Computed values

Task: estimate the r2SCAN+rVV10 with HSE06 band edges result for Te on Al's site in LiAlTe2 [I-42d] (in the growth that favours it most).
Answer: ΔH_f (E_F = E_VBM + E_g/2) 1.58 eV

Q: What does HSE06 with spin–orbit coupling give for p-type conduction in MgGeO3 [P21/m]?
A: The S (600 K, doping 1e+18 cm⁻³) is 846 uV/K, the S (600 K, doping 1e+19 cm⁻³) is 648 uV/K, the S (600 K, doping 1e+20 cm⁻³) is 450 uV/K and the S (600 K, doping 1e+21 cm⁻³) is 254 uV/K.